Computed values

Cu4MnNiGe2S8 [Amm2] by PBEsol (remark: another spin order may be lower) => total magnetic moment per formula unit 5.45 μB
cobalt hydride (Co8H) [R-3m] by r2SCAN => net magnetic moment 0.00 μB/formula unit
ZnMn2Se4 [Fd-3m] by r2SCAN => net moment 8.00 μB per formula unit
lithium manganese gallium oxide (Li2Mn3GaO8) [P2/c] by r2SCAN (remark: another spin order may be lower) => magnetic moment 10.00 μB/formula unit
rock-salt scandium monosulphide by PBEsol => net magnetic moment 0.00 μB per formula unit
intermetallic CoPd4NiSn2 [Amm2] by r2SCAN (remark: another spin order may be lower) => net magnetic moment 1.87 μB per formula unit
CoPO4·H2O [P-1] by r2SCAN+U => net magnetic moment 0.00 μB/formula unit
intermetallic Fe2PtNi5 [Pbam] by r2SCAN (remark: another spin order may be lower) => net magnetic moment per formula unit 10.28 μB
Cr2S2ICl [Pmm2] by r2SCAN+rVV10 => total magnetic moment 6.0 μB per formula unit
Cu16Hg7ZnGe8S32 [Cm] by r2SCANh => total magnetic moment 0.00 μB per formula unit
Na2NiSnO4 [P2/m] by r2SCAN => net magnetic moment per formula unit 0.00 μB
intermetallic NiGa [P6/mmm] by r2SCAN => total magnetic moment 0.00 μB per formula unit
zinc gallium germanide (Zn2Ga3Ge5) [P-1] by r2SCAN => net moment 0.00 μB per formula unit
BiB15Se16 [Cm] by r2SCAN+D4 => total spin moment per formula unit 0.00 μB
RaGe7N10 [Pc] by r2SCAN => magnetic moment 0.00 μB/formula unit
red zinc diphosphide by HSE06 => magnetic moment 0.00 μB/formula unit
Ca2Co2AgAuGe4 [C222] by HSE12s (remark: not the ground state) => magnetic moment per formula unit 4.06 μB
Eu2NiPdZn2Al4 [Amm2] by WC (remark: another spin order may be lower) => total magnetic moment 13.70 μB per formula unit
intermetallic Ru3Os [P63/mmc] by PBEsol => total magnetic moment 0.00 μB per formula unit
α-lead tetrafluorostannate [P4/nmm] by optB86b-vdW => total magnetic moment 0.00 μB/formula unit
ZrPtSn [F-43m] by r2SCAN+rVV10 => total spin moment per formula unit 0.00 μB
wolframite-type ScTaO4 [P2/c] by r2SCAN+rVV10 => total spin moment 0.00 μB/formula unit
sodium chromium fluoride (NaCrF3) [Cmcm] by PBE (remark: another spin order may be lower) => magnetic moment 4.0 μB per formula unit
TiOF [Pmn21] by rev-vdW-DF2 (remark: the magnetic order is undecided) => total spin moment 1.00 μB per formula unit